First-principles data

According to DFT (r2SCAN), CaPtWO6 (P312) (remark: without LO-TO splitting) has a highest phonon wavenumber at q = 0 (without LO–TO splitting) of 767 cm^-1. According to r2SCAN+rVV10, AgTe3I (Pmna) has a silver 4d occupation number per atom of 9.9, a band center ε_4d − E_VBM of occupied Ag states of -3.60 eV, a tellurium 5s occupation number per atom of 1.9, a band center ε_5s − E_VBM of occupied Te states of -11.16 eV, a tellurium 5p occupation number per atom of 4.0 and a band center ε_5p − E_VBM of occupied Te states of -2.83 eV.